DFT results

Tc8V6Nb17O16 (P4mm, no. 99) | r2SCAN | cell volume per atom: 13 Å³ per atom
Ca3As2P (P-62m, no. 189) | HSE06+SOC | thermopower of the undoped material at 300 K assuming DOS-proportional scattering: -210 μV K⁻¹ | thermopower of the undoped material at 600 K assuming DOS-proportional scattering: -127 μV K⁻¹ | thermopower of the undoped material at 900 K assuming DOS-proportional scattering: -120 μV K⁻¹
SnIn (C2/m, no. 12) | WC | electronic density of states near the Fermi level (within about 0.2 eV): 0.457 states/eV per atom | avg. Fermi velocity vF: 13.12 10⁵ m/s
HgK2Cl2F2 (Pbam, no. 55) | r2SCAN | electric field gradient Vzz at K: -1.09 ×10²¹ V/m² | η of the EFG at K: 0.72 | unsigned quadrupole coupling constant (QCC) of K: 1.59 MHz | highest ν_NQR(K): 0.859 MHz | electric field gradient Vzz at Cl: -8.01 ×10²¹ V/m² | η of the EFG at Cl: 0.09
ZnPd3Sb (P21/m, no. 11) | r2SCAN | ⟨q_Bader⟩(Pd): -0.31 e | ⟨q_Bader⟩(Zn): 0.44 e | ⟨q_Bader⟩(Sb): 0.49 e
Ag3P11 (Cm, no. 8), for T = 600 K | r2SCAN | median mean free path of heat carriers: 44 nm | median group velocity of heat-carrying phonons: 2.6 km s⁻¹ | median heat-carrier lifetime: 14 ps
Ni2CoHf2MgSb3 (Pnma, no. 62) | r2SCAN | net magnetic moment μ: 0.0 μB per atom
ordered Mg0.25Zn0.75Se (R3m, no. 160) | r2SCAN | cell volume per atom: 24 Å³ per atom
PdNi3Si4 (P21/m, no. 11) | r2SCAN | EPC constant λ: 0.29 | partial λ of the lowest three phonon branches relative to λ_tot: 18 % | Tc: 0.00 K | Tc^aniso: 0.00 K | electronic specific heat coefficient γ including electron-phonon enhancement: 6.4 mJ/(K² mol of formula units) | Fermi-level density of states g(EF) summed over spin: 0.27 per eV per atom
Al0.125Ga0.875As0.5625Sb0.4375/In0.1875Ga0.8125As0.625Sb0.375 on InP(001) | HSE06+SOC | CBO (second layer relative to the first layer): -0.225 eV | VBO (first layer relative to the second layer): -0.067 eV | calculated energy gap of the first layer: 0.843 eV | calculated energy gap of the second layer: 0.552 eV
HgK2CsBr5 (Immm, no. 71) | r²SCAN+rVV10 | energy above the hull (EAH): 36 meV/atom | cohesive energy: 2.70 eV atom⁻¹ | crystal density: 4.11 g/cm³ | E_form (SOC): -1.498 eV atom⁻¹
ZnMn3O7 (R-3), at 600 K | r²SCAN+U | median vg (heat carriers, highest-κ direction): 3.6 km s⁻¹ | median lifetime of heat-carrying phonons along the direction of highest thermal conductivity: 12 ps
IrTa2Si2 (C2/m, no. 12) | r2SCAN | optical absorption per unit volume of a small spherical particle in water between 400 and 700 nm: 11 μm²/μm³ | optical absorption per unit volume of a small spherical particle in water between 700 and 1350 nm: 4.2 μm²/μm³
CsPb2TiCl8 (P-1) | r²SCAN+U+rVV10 | number of electrons in occupied 3p states per Cl atom: 5.5 | occupied Cl 3p band center relative to the valence band maximum: -2.97 eV
FeCr2Ti3P6O24 (P1, no. 1) | r²SCAN+U | C24: -8.3 GPa | C25: 2.7 GPa | C26: 15.0 GPa | C34: -6.5 GPa | C35: 17.7 GPa | C36: 1.7 GPa
Zn0.9375Mg0.0625S/Hg0.125Zn0.875S on Hg0.125Zn0.875S(001) | HSE06+SOC | CBO (second layer relative to the first layer): -0.429 eV | VBO (first layer relative to the second layer): -0.162 eV | calculated energy gap of the first layer: 3.360 eV | calculated energy gap of the second layer: 2.769 eV